DFT results

compound; symmetry; theory; result
BaPtAs2; Cmcm; DFT (PBEsol); "unit-cell volume 363.8 Å³; number of atoms in the cell 16"
Ga4SbAs3; P2221; r2SCAN+rVV10; "unit-cell volume 382.6 Å³; number of atoms in the cell 16; volume per atom 23.91 Å³"
RuSn2; I4/mcm; DFT (PBEsol); unit-cell volume (Z = 4) 230.6 Å³
cubic ZnTe; -; vdW-DF-cx; "unit-cell volume (8 atoms) 233.8 Å³; volume per atom 29.22 Å³"
C8H10FeN4O6S2; P-1; r2SCAN+rVV10; "unit-cell volume 302.6 Å³; number of atoms in the cell 31"
Nb4Ru4CN3; Pmm2; DFT (r2SCAN); unit-cell volume (Z = 1) 144.4 Å³
BiSbSeTe2; R3m; PET-MAD-S 1.6+D3(BJ) (machine-learned potential); "unit-cell volume (hexagonal axes, Z = 3) 476.2 Å³; volume per atom 31.74 Å³"
In3GaP3As; R3m; DFT-LDA; "unit-cell volume (hexagonal axes) 581.9 Å³; number of formula units Z 3; volume per atom 24.24 Å³"
CsRbH2Cl4; I422; DFT (r2SCAN); unit-cell volume (16 atoms) 455.5 Å³
WMoS2Te2; Pm; PET-OMat-S+D3(BJ) (machine-learned potential); "unit-cell volume 123.0 Å³; number of atoms in the cell 6"
BiPtTe; P21/m; r2SCAN+D4; "unit-cell volume 156.5 Å³; number of atoms in the cell 6"
NaLuO2; R-3m; r2SCAN+rVV10; "unit-cell volume (hexagonal axes, 12 atoms) 154.7 Å³; volume per atom 12.89 Å³"
Cs2PbBrI3; Immm; DFT (r2SCAN); "unit-cell volume 723.3 Å³; number of atoms in the cell 14"
SrAgTeCl; P4/nmm; hybrid DFT (HSE06); "unit-cell volume 217.0 Å³; number of atoms in the cell 8; volume per atom 27.12 Å³"
Sn3N4; I-43d; DFT (PBEsol); "unit-cell volume (Z = 4) 409.3 Å³; volume per atom 14.62 Å³"
MnAl2Ge2; P-3m1; DFT (r2SCAN); unit-cell volume (5 atoms) 93.75 Å³
CaH2; Fm-3m; PBE+D3(BJ); unit-cell volume (12 atoms) 153.6 Å³
MgZn3O4; Pm; WC; "unit-cell volume (16 atoms) 190.2 Å³; volume per atom 11.89 Å³"
BiPbF7; P-1; r2SCAN+rVV10; "unit-cell volume 273.6 Å³; number of formula units Z 2; volume per atom 15.20 Å³"
Rh4ZnSi2; P4/mmm; DFT (r2SCAN); unit-cell volume (7 atoms) 94.50 Å³
Rb2TiF4Cl2; C2/m; mBEEF; unit-cell volume (18 atoms) 393.8 Å³
La2PAs; R-3m; DFT (PBEsol); unit-cell volume (hexagonal axes, 12 atoms) 331.0 Å³
Ba2Hf2Se3Te3; P-6m2; BLYP; "unit-cell volume 352.2 Å³; number of formula units Z 1"
Ga3AlN2SbP; Cm; PET-OMat-S (machine-learned potential); "unit-cell volume (16 atoms) 276.6 Å³; volume per atom 17.29 Å³"
Co3GaAl2; P4/mmm; DFT (PBEsol); "unit-cell volume (Z = 1) 67.86 Å³; volume per atom 11.31 Å³"
LaCuZnGe2; I-4m2; vdW-DF-C09; "unit-cell volume 184.7 Å³; number of atoms in the cell 10; volume per atom 18.47 Å³"
ZrTiO4; I-4m2; MACE-MPA-0 (machine-learned potential); unit-cell volume (12 atoms) 161.0 Å³
RaPtI6; P42/m; r2SCAN+rVV10; unit-cell volume (16 atoms) 657.9 Å³
Ta2AgF12; P-1; rev-vdW-DF2; "unit-cell volume (15 atoms) 219.8 Å³; volume per atom 14.65 Å³"
Cd4SeTe3; Cm; DFT (PBE); "unit-cell volume (16 atoms) 548.1 Å³; volume per atom 34.26 Å³"
TaSiC2; Pm; PET-OMat-S (machine-learned potential); "unit-cell volume (20 atoms) 247.8 Å³; volume per atom 12.39 Å³"
BiF3; P63/mmc; SevenNet-0+D3(BJ) (machine-learned potential); "unit-cell volume 103.2 Å³; number of atoms in the cell 8; volume per atom 12.90 Å³"